## SiAs4Se8 (F-43m), Se on As's site
r2SCAN+rVV10 with HSE06 band edges results
unpaired electron count at charge +1: 0.00
unpaired electron count at charge 0: 1
unpaired electron count at charge -1: 0.00

## BaBi$_4$Mg$_5$ (P$\bar{3}$m1, trigonal)
r2SCAN meta-GGA results
mean atomic volume: 31.1 Å^3/atom

## Ca2Ir2GaAl (Ibam)
r2SCAN meta-GGA results
D(E$_F$) with spin-orbit interaction: 0.42 per eV per atom

## BaZrSe3 (C2221)
r2SCAN+rVV10 results
absorption cross section per unit volume of a small sphere in water from 400 to 700 nm: 8.6 μm²/μm³
absorption cross section per unit volume of a small sphere in water from 700 to 1350 nm: 4.2 μm²/μm³